First-principles data

formula; space group; theory; formation energy relative to the convex hull [meV/atom]; cohesive energy per atom [eV/atom]; DOS at E_F [per eV per atom]; bare linear specific-heat coefficient γ_b [mJ/(mol K²)]; theoretical density [g/cm³]
RhY3O; Cmcm, #63; r2SCAN meta-GGA; 82; 5.75; 0.64; 7.55; 6.30
Cu3Pd4Mn; P4/mmm, #123; r2SCAN meta-GGA; 0.0; 4.17; 0.23; 4.32; 10.22